Calculated properties

Al3N2P in No. 44, (001) biaxial strain, ε = +1.6% by r2SCAN => longest Al–neighbour distance in the first coordination sphere 1.965 Å, strain perpendicular to the (001) plane -1.855 %